DFT results

According to r2SCAN, LaAl₁₁ [No. 141] has a rigidity modulus of 28.5 GPa, a Young's modulus of elasticity of 76.7 GPa, a Poisson coefficient of 0.34, a density of 3.33 g/cm³, a bulk modulus B of 81.1 GPa and a universal elastic anisotropy index of 0.06.

At the r2SCAN level, CaZn₂F₆ [No. 12] shows a rigidity modulus of 25.0 GPa, a Young's modulus of elasticity of 66.8 GPa, a Poisson coefficient of 0.34, a density of 3.88 g/cm³, a bulk modulus B of 67.4 GPa and a universal elastic anisotropy index of 1.8.

At the r2SCAN+U level, ZnNiF₄ [No. 2] shows a rigidity modulus of 34.7 GPa, a Young's modulus of elasticity of 92.1 GPa, a Poisson coefficient of 0.33, a density of 4.92 g/cm³, a bulk modulus B of 81.3 GPa and a universal elastic anisotropy index of 0.78.

According to r2SCAN+U, NiAuO2 [P63/mmc] has a rigidity modulus of 49.5 GPa, a Young's modulus of elasticity of 135 GPa, a Poisson coefficient of 0.37, a density of 10.3 g/cm³, a bulk modulus B of 158 GPa and a universal elastic anisotropy index of 2.0.

At the r2SCAN level, NaTaN₂ [No. 166] shows a rigidity modulus of 107 GPa and a Young's modulus of elasticity of 258 GPa.

At the r2SCAN level, KUS₃ [No. 63] shows a rigidity modulus of 20 GPa and a Young's modulus of elasticity of 51 GPa.

According to r2SCAN, Ca₂Ni₃CuSi₄ [No. 115] has a rigidity modulus of 56.8 GPa, a Young's modulus of elasticity of 147 GPa, a Poisson coefficient of 0.29, a density of 4.74 g/cm³, a bulk modulus B of 116 GPa and a universal elastic anisotropy index of 0.47.

At the r2SCAN+rVV10 level, Ba₃As₂P [No. 189] shows a rigidity modulus of 18.9 GPa, a Young's modulus of elasticity of 48.8 GPa, a Poisson coefficient of 0.29, a density of 4.72 g/cm³, a bulk modulus B of 39.1 GPa and a universal elastic anisotropy index of 0.28.

According to LDA, B2 HfPd has a rigidity modulus of 24 GPa and a Young's modulus of elasticity of 69 GPa.

According to r2SCAN, BaCa₂Au₃ [No. 65] has a rigidity modulus of 18.7 GPa, a Young's modulus of elasticity of 49.6 GPa, a Poisson coefficient of 0.32, a density of 8.56 g/cm³, a bulk modulus B of 46.6 GPa and a universal elastic anisotropy index of 0.02.

According to r2SCAN, Ti3NiZn2 [P4mm] has a rigidity modulus of 64.5 GPa, a Young's modulus of elasticity of 167 GPa, a Poisson coefficient of 0.29, a density of 6.29 g/cm³, a bulk modulus B of 134 GPa and a universal elastic anisotropy index of 1.7.

At the r2SCAN+U level, MgFeP2O7 [P-1] shows a rigidity modulus of 59.1 GPa, a Young's modulus of elasticity of 151 GPa, a Poisson coefficient of 0.28, a density of 3.48 g/cm³, a bulk modulus B of 108 GPa and a universal elastic anisotropy index of 0.92.

According to r2SCAN, Ti₆Ni₇ [No. 166] has a rigidity modulus of 87.2 GPa, a Young's modulus of elasticity of 225 GPa, a Poisson coefficient of 0.29, a density of 6.87 g/cm³, a bulk modulus B of 179 GPa and a universal elastic anisotropy index of 0.25.

At the r2SCAN+rVV10 level, Ta₃S₂ [No. 139] shows a rigidity modulus of 63.6 GPa, a Young's modulus of elasticity of 151 GPa, a Poisson coefficient of 0.19, a density of 11.6 g/cm³, a bulk modulus B of 47.0 GPa and a universal elastic anisotropy index of 5.0.

At the r2SCAN level, Eu2CuH6 [I4/mmm] shows a rigidity modulus of 46 GPa and a Young's modulus of elasticity of 112 GPa.

According to r2SCAN, La₄Nd₂O₉ [No. 164] has a rigidity modulus of 44 GPa and a Young's modulus of elasticity of 118 GPa.